Simulation summary

According to r²SCAN, monazite-type BiPO₄ [P2₁/c, monoclinic] has a calculated smallest same-k valence-to-conduction gap with SOC of 3.82 eV.
According to r²SCAN+rVV10, AgYTe₂ [R-3m, rhombohedral] has a calculated smallest same-k valence-to-conduction gap with SOC of 1.29 eV.
According to r²SCAN, MgBiCsF₆ [Imma, orthorhombic] has a calculated smallest same-k valence-to-conduction gap with SOC of 3.90 eV.
At the r²SCAN level, U₂YK₃O₉ [P-3m1, trigonal] shows a calculated smallest same-k valence-to-conduction gap with SOC of 1.88 eV.
According to r²SCAN, TaScO₄ [Pnc2, orthorhombic] has a calculated smallest same-k valence-to-conduction gap with SOC of 4.13 eV.
According to r²SCAN, Pd₂TiMgSb₂ [I-42d, tetragonal] has a calculated smallest same-k valence-to-conduction gap with SOC of 0.48 eV.
According to r²SCAN, Pb₂TlRbF₆ [Amm2, orthorhombic] has a calculated smallest same-k valence-to-conduction gap with SOC of 3.81 eV.
According to r²SCAN+rVV10, RbTiIBr4 [C2/m] has a calculated smallest same-k valence-to-conduction gap with SOC of 1.64 eV.